r²SCAN run on CsAlO2 [Fd-3m] finished: ε_misfit on Si(111) (best match with symmetry retained) = 16.0 %, area of the smallest cell lattice-matched to silicon (111) to within 2% = 116 Å², in-plane strain for the best simple symmetry-conserving match to the silicon (111) substrate = 16.0 %, misfit strain for the best simple lattice match to Si(111) = 16.0 %